Ta₄SnC₂As [#187] was studied in DFT-PBEsol, where its volume of the conventional unit cell equals 117.3 Å³, its number of atoms in the cell equals 8 and its volume per atom equals 14.67 Å³.
NiFe [#10] was studied in MACE-MPA-0 (machine-learned potential), where its volume of the conventional unit cell equals 91.42 Å³, its number of formula units Z equals 4 and its volume per atom equals 11.43 Å³.
Within MS-PBEl, La2Pd4In3Si [P-4m2] is found to have a volume of the conventional unit cell (10 atoms) of 217.7 Å³.
SrPd₂As₂ [#69] was studied in PET-OMAD-S (machine-learned potential), where its volume of the conventional unit cell equals 389.4 Å³ and its number of formula units Z equals 4.
Within PBE+U, GdCoNi₈Si₂ [#141] is found to have a volume of the conventional unit cell of 588.5 Å³ and a number of formula units Z of 4.
Within r2SCAN+D3(BJ), AlSbSe3 [C2/m] is found to have a volume of the conventional unit cell of 562.1 Å³, a number of atoms in the cell of 20 and a volume per atom of 28.10 Å³.
Within DFT-r2SCAN, La₂PtAs [#63] is found to have a volume of the conventional unit cell (16 atoms) of 440.9 Å³.
Within DFT-PBEsol, Ni₉FeSn₂ [#71] is found to have a volume of the conventional unit cell of 284.3 Å³ and a number of atoms in the cell of 24.